We ran SevenNet-l3i5+D3(BJ) (machine-learned potential) on In6Te3SeS2 (P1) and found that its ΔH<sub>f</sub> is -0.40 eV atom⁻¹.

In the lab, MnS (amorphous) shows a formation enthalpy of -213.8 kJ/mol, or -1.108 eV/atom (298 K, pink form). We ran r2SCAN+rVV10 on MnS (#194) and found that its ΔH<sub>f</sub> is -1.11 eV atom⁻¹.

When MgCo2In (P4/mmm) is calculated with DFT (r2SCAN), the ΔH<sub>f</sub> is 0.20 eV atom⁻¹.

Measurements on BiOCl (P4/nmm) find a formation enthalpy of -1.28 eV/atom (298 K). When tetragonal BiOCl (P4/nmm) is calculated with r2SCAN+rVV10, the ΔH<sub>f</sub> is -1.50 eV atom⁻¹.

When C<sub>11</sub>H<sub>9</sub>FN<sub>2</sub>O<sub>2</sub> (#2) is calculated with r2SCAN+rVV10, the ΔH<sub>f</sub> is -0.27 eV atom⁻¹.

We ran r2SCAN+rVV10 on Nb6HI11 (Pccn) and found that its ΔH<sub>f</sub> is -0.61 eV atom⁻¹.

We ran RPA@r2SCAN on N<sub>2</sub>TaZn (#123) and found that its ΔH<sub>f</sub> is -0.56 eV atom⁻¹.

We ran DFT (PBEsol) on CaClO<sub>2</sub>Y (#12) and found that its ΔH<sub>f</sub> is -3.16 eV atom⁻¹.